Q: What does DFT (LDA) give for Cd1 Hg1 Se2 (P-4m2, no. 115)?
A: The unit cell volume (4 atoms) is 110.4 Å³ and the volume per atom is 27.59 Å³.

Q: What does r2SCAN+U give for Fe2 O3 (P42/ncm, no. 138)?
A: The volume of the conventional unit cell is 320.4 Å³, the number of atoms in the cell is 20 and the volume per atom is 16.02 Å³.

Task: estimate the r2SCAN+rVV10 result for As1 Cd1 P1 (Pna21, no. 33).
Answer: cell volume V 298.7 Å³ and number of formula units Z 4

Task: estimate the DFT-r2SCAN result for Ge3 In1 N5 (P-6m2, no. 187).
Answer: unit cell volume 104.1 Å³, number of formula units Z 1 and volume per atom 11.57 Å³

Task: estimate the r2SCAN+rVV10 result for BaSr2PtBO2N (P4/nmm).
Answer: unit-cell volume (16 atoms) 271.7 Å³

Q: What does DFT-r2SCAN give for Al2 Ga5 V5 (C2/m, no. 12)?
A: The cell volume V (24 atoms) is 350.6 Å³.

Q: What does SevenNet-l3i5 (machine-learned potential) give for F6 Rb2 Si1 (Fm-3m, no. 225)?
A: The unit cell volume (Z = 4) is 635.3 Å³.

Q: What does DFT-r2SCAN give for Cs2 Li2 O4 Rh1 (Immm, no. 71)?
A: The volume of the unit cell (18 atoms) is 290.2 Å³ and the volume per atom is 16.12 Å³.

Task: estimate the DFT-HSE06 result for Cu1 Sn1 Zr2 (P4/mmm, no. 123).
Answer: unit cell volume (Z = 1) 78.84 Å³

Q: What does DFT-r2SCAN give for Cu2 F8 Pb1 Tl1 (I-4, no. 82)?
A: The cell volume V is 336.5 Å³ and the number of atoms in the cell is 24.

Q: What does r2SCAN+rVV10 give for Ca2 Ni3 O8 (R-3m, no. 166)?
A: The volume of the conventional unit cell (hexagonal axes, 39 atoms) is 431.3 Å³ and the volume per atom is 11.06 Å³.

Task: estimate the PET-OMAD-S (machine-learned potential) result for NiAs-type MgS.
Answer: volume of the unit cell (4 atoms) 70.00 Å³

Task: estimate the DFT-PBE result for C14 Laves phase ZrCr2.
Answer: unit-cell volume (12 atoms) 181.8 Å³

Task: estimate the r2SCAN+U result for K3MoO5 (I4/mcm).
Answer: cell volume 648.4 Å³ and number of formula units Z 4

Task: estimate the DFT-r2SCAN result for B2 C2 Mg1 (Cmce, no. 64).
Answer: unit-cell volume 760.8 Å³ and number of formula units Z 16

Task: estimate the DFT-PBEsol result for C2 Mn1 O6 Zn1 (R-3, no. 148).
Answer: conventional cell volume (hexagonal axes, Z = 3) 291.2 Å³

Task: estimate the BEEF-vdW result for C1 Mg2 (Fm-3m, no. 225).
Answer: unit-cell volume (Z = 4) 162.9 Å³ and volume per atom 13.58 Å³

Task: estimate the HSE12s result for Ga5 In1 Sb7 Sc1 (R3m, no. 160).
Answer: unit cell volume (hexagonal axes) 1291 Å³ and number of formula units Z 3

Q: What does DFT-r2SCAN give for Pt8 Rb1 Y3 (R3m, no. 160)?
A: The volume of the unit cell (hexagonal axes, 36 atoms) is 686.9 Å³.

Task: estimate the PET-MAD-S 1.6 (machine-learned potential) result for Si2 W3 (P4/mbm, no. 127).
Answer: cell volume V (10 atoms) 142.4 Å³

Q: What does r2SCAN+U give for KCoPO4·H2O (Pc)?
A: The unit-cell volume (Z = 2) is 220.6 Å³ and the volume per atom is 11.03 Å³.

Task: estimate the DFT-r2SCAN result for Cd1 Sn2 Te4 Zn1 (C2/m, no. 12).
Answer: cell volume V (16 atoms) 461.6 Å³

Task: estimate the r2SCAN+rVV10 result for Br4 Cs1 Cu1 Na2 (Cmcm, no. 63).
Answer: unit-cell volume 927.7 Å³ and number of formula units Z 4

Q: What does DFT-r2SCAN give for InSnI3 (R-3)?
A: The conventional cell volume (hexagonal axes, Z = 6) is 1359 Å³.